Simulation summary

crystal	space group	system	theory	remark	ΔE<sub>sub</sub> [eV]
In2GaAs3	Pm	S substituting for As (site 3 of 6), 1 in 12	HSE06	doubtful: it includes the strain energy of another functional's geometry	0.3
A15 IrNb<sub>3</sub>	-	lead on the iridium site (Pb<sub>Ir</sub>), 1 in 8	vdW-DF3-opt2	-	2.4
arsenic(III) selenide	C2/m	gallium on the arsenic site (Ga<sub>As</sub>) (3-fold site), 1 in 12	rVV10	-	-0.5
rock salt indium monophosphide	Fm-3m	yttrium on the indium site (Y<sub>In</sub>), 1 in 16	PET-OMAD-S (machine-learned potential)	-	-2.6
Ca<sub>2</sub>Cu<sub>4</sub>MgSi<sub>3</sub>	P-4m2	bismuth on the silicon site (Bi<sub>Si</sub>) (4-fold site), 1 in 12	LDA	doubtful: it includes the strain energy of another functional's geometry	0.3
BaOSr<sub>2</sub>	Fd-3m	hafnium on the strontium site (Hf<sub>Sr</sub>), 1 in 16	r2SCAN	doubtful: the cells may be in different spin or electronic states, so their differences needn't come from the stated change	-0.4
AsSb<sub>2</sub>Sc<sub>4</sub>Te	P2/m	gallium on the scandium site (Ga<sub>Sc</sub>) (next to 2 As, 3 Sb and 1 Te), 1 in 16	HSE06	doubtful: it includes the strain energy of another functional's geometry	2.8
AlCr<sub>3</sub>Nb<sub>2</sub>	R-3m	cadmium on the aluminum site (Cd<sub>Al</sub>), 1 in 4	LDA	doubtful: it includes the strain energy of another functional's geometry	2.3
CuLuSi	P6<sub>3</sub>/mmc	calcium on the lutetium site (Ca<sub>Lu</sub>), 1 in 8	rev-vdW-DF2	doubtful: it includes the strain energy of another functional's geometry	0.6
AlC<sub>2</sub>Hf<sub>4</sub>Se	P-6m2	sulfur on the selenium site (S<sub>Se</sub>), 1 in 4	MACE-MPA-0 (machine-learned potential)	-	-0.7
Hg<sub>3</sub>S<sub>6</sub>Se<sub>2</sub>Zn<sub>5</sub>	P3m1	aluminum on the mercury site (Al<sub>Hg</sub>) (site 3 of 3), 1 in 9	PBEsol	-	-1.0
C<sub>2</sub>InSc<sub>4</sub>Sn	P-6m2	tantalum on the scandium site (Ta<sub>Sc</sub>) (site 1 of 2), 1 in 16	MACE-MPA-0 (machine-learned potential)	-	0.0
VS	P-6m2	In substituting for V, 1 in 18	HSE06	doubtful: the cell isn't fully relaxed	4.7
BaMnS<sub>4</sub>Y	P2<sub>1</sub>/m	cesium on the barium site (Cs<sub>Ba</sub>), 1 in 4	HSE06	doubtful: it includes the strain energy of another functional's geometry	3.5
GaLaPd<sub>2</sub>	R-3m	zinc on the gallium site (Zn<sub>Ga</sub>), 1 in 8	HSE06	-	0.4
disilicon carbide	Cm	nitrogen on the carbon site (N<sub>C</sub>) (site 1 of 4), 1 in 12	LDA	doubtful: it includes the strain energy of another functional's geometry	-0.6
HfO<sub>8</sub>Ti<sub>2</sub>W	P-4m2	molybdenum on the tungsten site (Mo<sub>W</sub>), 1 in 4	PBEsol	doubtful	-0.3
Ga<sub>2</sub>GeO<sub>5</sub>	Pnnm	cadmium on the gallium site (Cd<sub>Ga</sub>) (6-fold site), 1 in 8	MACE-MPA-0 (machine-learned potential)	-	3.3